| crystal | space group | theory | result |
|---|---|---|---|
| KScSn2O6 | P4/mmm | CHGNet 0.3.0 (machine-learned potential) | conventional cell volume (10 atoms) 132.3 Å³ |
| 4H-SnS$_2$ | - | r2SCAN+rVV10 | volume of the unit cell (6 atoms) 138.6 Å³ |